monoclinic Ti5ScN4 [C2/m] by r2SCAN meta-GGA → minimum eigenvalue of the electron-phonon resistivity tensor ρe-ph at 300 K 22.76 micro-ohm cm
orthorhombic Ag2NbS8P2 [Pnma] by revPBE+D3 → heat of formation -0.40 eV atom⁻¹
Pnma Sr3SiO(100) on P4mm BaTiO3(110) by r²SCAN+rVV10 → separation work 1.08 J/m^2, shortest interatomic distance across the interface 2.44 Å
tetragonal PtLaGeO [P4/nmm] by r2SCAN meta-GGA → shear modulus G 32.3 GPa, E 86.5 GPa, Poisson coefficient 0.34, crystal density 9.28 g/cm³, hydrostatic bulk modulus 86.9 GPa, A^U 0.80
Cu2TcI6 [R-3] by r2SCAN meta-GGA → shear modulus G 7 GPa, E 18 GPa
Sc8InS4 [I4/m] by r2SCAN meta-GGA → S 3p orbital occupancy per atom 4.7, occupied S 3p band centre relative to EF -5.38 eV
rhombohedral IrAgK2Br6 [R-3] by r²SCAN+rVV10 → Br 4p orbital occupancy per atom 5.5, barycentre of the filled part of the Br 4p band referenced to the valence band edge Ev -2.63 eV
orthorhombic UCoS3 [Pnma], neutral Co vacancy defect (Vac_Co), Co-rich by r2SCAN meta-GGA → formation energy without structural relaxation 1.29 eV, Δμ_tot -3 Bohr magnetons
monoclinic CuCs2AsO4 [P21/m] by r2SCAN meta-GGA → As 4p orbital occupancy per atom 1.2, barycentre of the filled part of the As 4p band referenced to the valence band edge Ev -5.66 eV, O 2p orbital occupancy per atom 5.1, barycentre of the filled part of the O 2p band referenced to the valence band edge Ev -3.50 eV
Janus SnSeS [P3m1], at 600 K by r²SCAN+rVV10 → median group velocity of heat-carrying phonons along the direction of highest thermal conductivity 2.4 km/s, median phonon scattering time for heat-carrying modes in the direction of best heat conduction 6.5 ps
monoclinic Tc2La3O10 [C2/m] by r²SCAN shifted to the HSE06 gap → calculated blueshift of the absorption onset from the bandgap 0.12 eV, threshold energy for direct absorption of 10 per micrometer 1.20 eV, absorption coefficient at 589 nm from direct transitions 1.5 per μm, limiting efficiency of a 0.5-micrometre-thick solar cell based on the direct absorption spectrum 27.0 %
hexagonal NiSb (0001) on top of cubic LaSn3 (111) by r²SCAN+rVV10 → shortest interatomic distance across the interface 2.48 Å
trigonal PbAs2O6 [P-31m], on the lattice of PbV2O6 by rSCAN → harmonic average of the effective mass of holes over crystal directions 0.628 m₀
BiITe on BiI3 by r²SCAN+rVV10 → interfacial binding energy (Eb) 9.73 meV/Å², d_int 3.739 Å
trigonal WTi3N5 [P3m1] by r2SCAN meta-GGA → crystal density 7.67 g/cm³, cohesive energy (E_coh) 6.41 eV atom⁻¹, DOS at the Fermi level 0.39 per eV per atom
Sc3GeSi4 [P-6], (10-10) surface by r2SCAN meta-GGA → adsorption energy of intact N2 (r²SCAN) -0.54 eV
LaPtIrGe2 [I-4m2] by LAK → volume 19.6 Å³/atom
tetragonal Co2Sr5N4 [P4/ncc] by r2SCAN meta-GGA → ΔE to next VB (same spin) 0.00 eV
hexagonal RbMgCO3F [P-62m] by r2SCAN meta-GGA → electron band mass 0.57 m₀
BaAgGe [Imm2] by r2SCAN meta-GGA → N(EF) 0.17 per eV per atom
monoclinic MoHg3Te2F6 [C2/m] by r²SCAN+U+rVV10 → energy above the ground-state hull 0.0 meV/atom, crystal density 7.41 g/cm³, energy of formation including the spin-orbit interaction -1.696 eV atom⁻¹
orthorhombic AuK4Br3 [Cmmm] by r²SCAN+SOC → valence-band spin-splitting energy 0.00 meV, coefficient α of the SOC-induced valence-band spin splitting 0.00 eV Å, conduction-band spin splitting Δc 0.00 meV, spin-splitting parameter α of the conduction band 0.00 eV Å
cubic CoV [Pm-3m] by optB86b-vdW → electronic density of states near the Fermi level (within about 0.2 eV) 1.108 states/eV per atom, average band velocity magnitude at EF 2.593 10⁵ m/s, electron spin polarization in an energy window around EF 66.70 %, maximum site-projected spin moment 1.177 Bohr magnetons
cubic Al2CuS4 [Fd-3m] by r²SCAN+rVV10 → net spin moment 0.00 μB per atom